zinc-blende CdSe (space group F-43m, no. 216), selenium-site nitrogen
functional: r2SCAN+rVV10 with HSE06 band edges
remark: further charges may be stable
trap level E_t − E_v (0/-): 0.12 eV
trap depth E_c − E_t (0/-): 1.40 eV

C2/c ZnSiO3(110) on Fm-3m KF(100)
functional: r2SCAN+rVV10 with HSE06 band edges
valence band offset ΔE_v (positive if lower in the substrate): 0.78 eV
conduction band offset ΔE_c (positive if lower in the substrate): -2.07 eV

Mg5In2(1 1 0) slab (space group Ibam, no. 72), top layer Mg, then In
functional: r²SCAN
surface relaxation Δz of the outer Mg atoms (relative to the slab center, outward positive): -0.13 Å

Ca2Cr3O8 (space group P-1)
functional: r2SCAN+U
electron band mass: 3.60 mₑ

Rb2KPuCl6 (space group P21/c, no. 14)
functional: r2SCAN+U
absolute local spin moment on Pu including SOC: 4.55 μB
spin contribution to the total magnetic moment with SOC: 4.85 μB per formula unit

ScRuSn2 (space group I4/mmm, no. 139)
functional: r²SCAN
L* (CIELAB colour): 82
CIE 1976 a* coordinate: -1
b*: 0.00
metric chroma C*_ab: 1

Sr2Pd3P3 (space group Immm, no. 71)
functional: r2SCAN + SOC
remark: The undoped crystal's own electrons and holes change the coefficient by 10 μV/K or more up to 10²¹ per cm³ at 300 K, up to 10²¹ at 600 K and up to 10²¹ at 900 K, and the second set's often at heavier doping and lower temperature too. Those values, of which some even have their sign reversed, hang on the overlap, and on giving electrons and holes the same relaxation time. r2SCAN can close a real gap
S (undoped, 900 K): -2 μV/K

BaAlSiH (space group P3m1, no. 156)
functional: r²SCAN
heat capacity per unit mass at constant volume and 298 K: 0.378 kJ/(kg K)

Tl2BiScS4 (space group P2/m, no. 10)
functional: r2SCAN+rVV10
convex hull distance ΔE_hull: 15 meV per atom
cohesive energy (E_coh): 4.01 eV/atom
crystallographic density D_x: 6.60 g/cm³
heat of formation with spin-orbit effects included: -0.959 eV/atom

RbLiCeCl6 (space group P-31c, no. 163)
functional: r2SCAN+rVV10
average Bader volume per Rb atom: 28.8 Å3
average Bader volume per Li atom: 3.7 Å3
average Bader volume per Ce atom: 17.6 Å3
average Bader volume per Cl atom: 35.0 Å3

MgIrP (space group P-62m, no. 189)
functional: r²SCAN
Fermi-level density of states g(E_F) in the presence of SOC: 0.19 per eV per atom
cohesion energy calculated with SO coupling: 4.51 eV/atom

Ba2LaSbO6 (space group P4/mmm)
functional: PBEsol
volume per atom: 16.6 Å3/atom